Calculations on InGa7 (I4/mmm) with r2SCAN+D3(BJ) yield a unit cell volume of 297.8 Å³ and a number of formula units Z of 2. With DFT-PBEsol, we obtain for PdNiAuZn (F-43m) a unit cell volume (Z = 4) of 219.4 Å³. Calculations on Ti4FeSiSb2 (I4/mcm, #140) with DFT-PBE yield a unit cell volume of 537.0 Å³ and a number of atoms in the cell of 32. Calculations on LiCrSe2 (R3m, #160) with r2SCAN+rVV10 yield a unit cell volume (hexagonal axes) of 238.2 Å³ and a number of atoms in the cell of 12. With DFT (r2SCAN), we obtain for Zr2Fe3Al (P63/mmc, #194) a unit cell volume (12 atoms) of 183.4 Å³. With rVV10, we obtain for HfZr2Se5S (Cm) a unit cell volume (Z = 2) of 459.3 Å³ and a volume per atom of 25.52 Å³. Calculations on SrBi2O6 (P-31m, #162) with BLYP+D4 yield a unit cell volume of 145.7 Å³ and a number of atoms in the cell of 9. With PBE+D3(BJ), we obtain for Sb2As2Se3Te3 (Pm, #6) a unit cell volume of 551.3 Å³ and a number of formula units Z of 2. With r2SCAN+rVV10, we obtain for Fr3SbH2 (P-1, #2) a unit cell volume (12 atoms) of 466.0 Å³. With r2SCAN+rVV10, we obtain for MoOBr4 (I4, #79) a unit cell volume of 310.3 Å³ and a number of atoms in the cell of 12. With DFT-PBEsol, we obtain for Ag2SnS2Te (Cmc21, #36) a unit cell volume of 629.0 Å³ and a number of formula units Z of 4. With DFT-PBEsol, we obtain for Ba2PbHfO6 (Fm-3m, #225) a unit cell volume (Z = 4) of 595.5 Å³. Calculations on TbHoZn2As2O2 (P4mm, #99) with DFT (r2SCAN) yield a unit cell volume (Z = 1) of 136.8 Å³. Calculations on RuRhCo2 (P3m1, #156) with PET-OMat-S (machine-learned potential) yield a unit cell volume (Z = 1) of 50.37 Å³. With SOGGA, we obtain for ZnIn2SnN4 (I-42m, #121) a unit cell volume of 229.6 Å³ and a number of atoms in the cell of 16. Calculations on Sr2Pb2GdCu3O8 (P4/mmm, #123) with r2SCAN+U yield a unit cell volume of 231.2 Å³ and a number of atoms in the cell of 16.